DFT results

Crystal & Symmetry & Functional & Bulk modulus [GPa] \\
\hline
hexagonal Ta$_3$Nb$_4$N$_8$ & P-6m2 & r2SCAN & 333 \\
cubic TiZrMoIr & F-43m & PBEsol & 206 \\
tetragonal LaPdSb$_2$ & P4/nmm & r2SCAN+rVV10 & 72 \\
TbRh₄B₄ & P4₂/nmc & r2SCAN & 244 \\